{"compound": "Mg3HfPt12", "space_group": "P4/mmm", "method": "DFT (r2SCAN)", "mean Bader basin volume (Mg) [Å³]": 4.9, "mean Bader basin volume (Hf) [Å³]": 11.1, "mean Bader basin volume (Pt) [Å³]": 18.3}
{"compound": "Ba4YSbO8", "space_group": "Cmmm", "system": "mobile holes (h⁺)", "method": "r2SCAN + SOC", "remark": "The holes are so heavy that they may hop rather than move in bands, which the calculation assumes", "Seebeck coefficient at 900 K (doping 1e+18 per cm³) [μV/K]": 813, "Seebeck coefficient at 900 K (doping 1e+19 per cm³) [μV/K]": 614, "Seebeck coefficient at 900 K (doping 1e+20 per cm³) [μV/K]": 416, "Seebeck coefficient at 900 K (doping 1e+21 per cm³) [μV/K]": 223}
{"compound": "TaTe5", "space_group": "Cmcm", "system": "neutral Te vacancy (6-fold site), 36-atom cell, Ta-rich", "method": "r2SCAN+SOC", "remark": "doubtful: it includes the strain energy of another functional's geometry", "formation energy [eV]": -0.06}
{"compound": "trigonal Ti6O(10-11) on a tetragonal ZnGa2S4(100) substrate", "method": "r2SCAN+rVV10", "remark": "this method failed a lab check: work of separation", "work of separation [J/m²]": 3.25}
{"compound": "Cd2SnGeP4", "space_group": "Aem2", "method": "DFT (PBEsol)", "energy relative to the I-4 order [meV/atom]": 26.92}
{"compound": "Rb2CaCdBr6", "space_group": "P21/c", "method": "r2SCAN+rVV10", "formation energy [eV/atom]": -1.82}
{"compound": "Cr2TiSe6", "space_group": "C2/m", "method": "r2SCAN+rVV10", "elastic constant (C11) [GPa]": 46.7, "elastic constant (C12) [GPa]": 23.2, "elastic constant (C13) [GPa]": 40.6, "elastic constant (C22) [GPa]": 95.4, "elastic constant (C23) [GPa]": 26.2, "elastic constant (C33) [GPa]": 59.4}
{"compound": "GaAl4As2Sb3", "space_group": "I-4m2", "method": "TM", "hole mass (harmonic mean over directions) [m_e]": 0.204}